Simulation summary

compound & symmetry & functional & result \\
\hline
Na$_{2}$CeP$_{2}$ & P$\bar{3}$m1, trigonal & DFT-r2SCAN & hole mass (in the ab plane) 1.6 m_e; hole mass (along c) 2.4 m_e \\
AsOF & Cc, monoclinic & r2SCAN+rVV10 & non-polar reference's energy above the crystal 170 meV/atom \\